sodium zinc chloride (NaZnCl₃) [R3̄]; PBEsol; unit cell volume (hexagonal axes): 654.6 Å³; number of formula units Z: 6; volume per atom: 21.82 Å³
intermetallic Ti₆InSn [P6̄m2]; MACE-MPA-0 (machine-learned potential); unit cell volume (Z = 1): 144.1 Å³
vanadium manganese arsenide (VMnAs) [Pnma]; r2SCAN; unit cell volume (Z = 4): 175.8 Å³; volume per atom: 14.65 Å³
Hf₂Cu₂GeSiSb₂ [P4̄m2]; r2SCAN; unit cell volume: 146.4 Å³; number of formula units Z: 1